{"formula": "NiPd₆Zn", "sg": "P4/mmm", "xc": "r2SCAN", "site-resolved magnetic moment (Ni) [μB]": 1.04}
{"formula": "BiGeSe₂Y₄", "sg": "Imma", "case": "under an applied pressure of 1 GPa", "xc": "WC", "electronic DOS in a window of about ±0.4 eV centered on the Fermi energy [states/eV per atom]": 0.284}
{"formula": "Cr₁₄MoO₂₄", "sg": "P1̄", "xc": "HSE06", "calculated Eg [eV]": 2.0}
{"formula": "MnRh₆W", "sg": "P4/mmm", "xc": "r2SCAN", "σ_abs/V for a small spherical nanoparticle in water at λ = 400–700 nm [μm²/μm³]": 6.8, "σ_abs/V for a small spherical nanoparticle in water at λ = 700–1350 nm [μm²/μm³]": 2.8}
{"formula": "AlCu₂La₂", "sg": "C2/c", "case": "neutral lanthanum vacancy, μ_La at the La-rich limit", "xc": "r2SCAN", "ΔEf [eV]": 1.9}
{"formula": "Eu3Cu2Zn2P4", "sg": "P-3m1", "xc": "r2SCAN", "magnetization [T]": 1.14, "electron spin polarisation at εF [%]": 100}
{"formula": "BrLa₄O₂Os₂SbSi₂", "sg": "P4/nmm", "xc": "r2SCAN+rVV10", "net spin moment [μB per atom]": 0.0}
{"formula": "As₃SeSn₄", "sg": "C2/m", "xc": "r2SCAN+rVV10", "density of states at the Fermi level [per eV per atom]": 0.45}
{"formula": "Cs₂Pr₂Se₆Zr", "sg": "C2/m", "xc": "r2SCAN+rVV10", "electron band mass [m_e]": 0.71}
{"formula": "PtSe₄Te", "sg": "C2/m", "case": "promethium substitutional on platinum, at the defect's most favorable μ limit", "xc": "r2SCAN+rVV10 with HSE06 band edges", "E_form at the VBM (q = 0) [eV]": 0.84, "E_form at the VBM (q = -1) [eV]": 0.85}
{"formula": "pyrochroite H₂MnO₂", "sg": "P3̄m1", "measured": "Curie-Weiss temperature -28 K (trigonal)", "xc": "r2SCAN+U+rVV10", "Curie–Weiss θ [K]": -16}
{"formula": "GeSe₃Si", "sg": "C2/m", "case": "phosphorus substitutional on silicon, at the defect's most favorable μ limit", "xc": "r2SCAN+rVV10 with HSE06 band edges", "defect formation energy at mid-gap [eV]": 1.13}